Computed values

DFT (r2SCAN) predicts that Sr2YAuO6 in Fm-3m has a frequency of the lowest Γ-point optical mode (negative values denote imaginary frequencies) of -160.9 cm⁻¹, an average high-frequency dielectric constant of 4.898, a directionally averaged long-wavelength refractive index of 2.213 and an optical anisotropy Δn (n$_{e}$ − n$_{o}$) of 0.000.